First-principles data

## La6Pt13Zn4 in Im-3m
r²SCAN results
plasma frequency: 2.63 eV
rms Fermi velocity: 3.67 ×10⁵ m/s
resistivity times mean free path: 29.4 ×10⁻¹⁶ Ω m²

## Hf6Sn2As in P-62m
r²SCAN results
plasma frequency: 2.39 eV
rms Fermi velocity: 4.01 ×10⁵ m/s
resistivity times mean free path: 36.6 ×10⁻¹⁶ Ω m²
lowest plasma frequency: 1.49 eV
highest plasma frequency: 3.55 eV
resistivity times mean free path along best axis: 17.1 ×10⁻¹⁶ Ω m²

## VNi2Pt in I4/mmm
r²SCAN results
plasma frequency: 3.89 eV
rms Fermi velocity: 3.31 ×10⁵ m/s
resistivity times mean free path: 11.6 ×10⁻¹⁶ Ω m²
lowest plasma frequency: 3.57 eV
highest plasma frequency: 4.04 eV
resistivity times mean free path along best axis: 10.4 ×10⁻¹⁶ Ω m²

## Mg3In2Ga in Cmmm
r²SCAN results
plasma frequency: 8.88 eV
rms Fermi velocity: 13.4 ×10⁵ m/s
resistivity times mean free path: 8.76 ×10⁻¹⁶ Ω m²
lowest plasma frequency: 8.21 eV
highest plasma frequency: 9.20 eV
resistivity times mean free path along best axis: 8.23 ×10⁻¹⁶ Ω m²

## FeRhPtCu in F-43m
r²SCAN results
plasma frequency: 5.09 eV
rms Fermi velocity: 7.07 ×10⁵ m/s
resistivity times mean free path: 15.0 ×10⁻¹⁶ Ω m²
spin polarisation of current: 59 %

## AgMg2SnSe4 in I-42m
r2SCAN+rVV10 results
plasma frequency: 1.17 eV
rms Fermi velocity: 2.18 ×10⁵ m/s
resistivity times mean free path: 86.2 ×10⁻¹⁶ Ω m²
lowest plasma frequency: 0.82 eV
highest plasma frequency: 1.31 eV
resistivity times mean free path along best axis: 70.0 ×10⁻¹⁶ Ω m²

## Ba4BiOTe in Cmcm
r2SCAN+rVV10 results
plasma frequency: 1.98 eV
rms Fermi velocity: 2.82 ×10⁵ m/s
resistivity times mean free path: 37.5 ×10⁻¹⁶ Ω m²
lowest plasma frequency: 1.30 eV
highest plasma frequency: 2.35 eV
resistivity times mean free path along best axis: 28.3 ×10⁻¹⁶ Ω m²

## CoNi2Rh9 in P4/mmm
r²SCAN results
plasma frequency: 6.48 eV
rms Fermi velocity: 4.87 ×10⁵ m/s
resistivity times mean free path: 6.27 ×10⁻¹⁶ Ω m²
lowest plasma frequency: 6.33 eV
highest plasma frequency: 6.56 eV
resistivity times mean free path along best axis: 6.10 ×10⁻¹⁶ Ω m²